First-principles data

Li2FeCrO4 (P2/m) by r²SCAN+U → magnetic moment 0.00 μB per formula unit